Calculated properties

compound  space group  functional  result
Sc$_{5}$Y$_{3}$N$_{8}$  #12  HISS  calculated max. energy gap near E$_{F}$ 1.518 eV; calculated HOMO-LUMO gap 1.518 eV
Ti5WRu6  Immm  r2SCAN  Fermi-level density of states g(E$_{F}$) in the presence of SOC 0.43 per eV per atom; cohesive energy with SOC 6.27 eV atom⁻¹
ZrAg$_{2}$SSe$_{2}$  #36  PBEsol  calculated lowest direct bandgap 0.606 eV
Zr2SSe2Te  P3m1  rev-vdW-DF2  volume per atom 26.5 A^3/atom